{"formula": "InAl2As3", "sg": "Imm2, orthorhombic", "xc": "r2SCAN", "unit cell volume [Å³]": 294.5, "number of formula units Z": 2, "volume per atom [Å³]": 24.54}
{"formula": "BaSrHfTaO6", "sg": "F-43m, cubic", "xc": "MACE-MPA-0 (machine-learned potential)", "volume of the conventional unit cell [Å³]": 566.2, "number of atoms in the cell": 40}
{"formula": "YPd15Bi4", "sg": "P4/mmm", "xc": "r2SCAN", "cell volume V (20 atoms) [Å³]": 344.4}
{"formula": "Mo2Cr3Fe", "sg": "R-3m, rhombohedral", "xc": "PBEsol", "unit cell volume (hexagonal axes, 18 atoms) [Å³]": 223.2}
{"formula": "SrGaSb", "sg": "Pnma", "xc": "PBEsol", "unit-cell volume [Å³]": 355.6, "number of formula units Z": 4}
{"formula": "Al4GeSe3S", "sg": "P1, triclinic", "xc": "r2SCAN+rVV10", "conventional cell volume (Z = 1) [Å³]": 212.0}
{"formula": "fluorite-type PtSn2", "sg": "Fm-3m", "xc": "PBEsol", "unit cell volume [Å³]": 268.4, "number of atoms in the cell": 12}
{"formula": "alpha-cristobalite silicon(IV) oxide", "xc": "LDA", "conventional cell volume (12 atoms) [Å³]": 168.0}
{"formula": "Y2CuGeBi", "sg": "P63/mmc, hexagonal", "xc": "r2SCAN", "unit cell volume (10 atoms) [Å³]": 238.2}
{"formula": "InSnO3F", "sg": "P42/m, tetragonal", "xc": "r2SCAN", "cell volume V (24 atoms) [Å³]": 383.8}
{"formula": "AgCd2GaSe4", "sg": "Cm, monoclinic", "xc": "HSE06+D3", "unit cell volume [Å³]": 413.4, "number of atoms in the cell": 16, "volume per atom [Å³]": 25.84}
{"formula": "VSbS3", "sg": "R-3, rhombohedral", "xc": "r2SCAN+rVV10", "unit cell volume (hexagonal axes, Z = 6) [Å³]": 664.5, "volume per atom [Å³]": 22.15}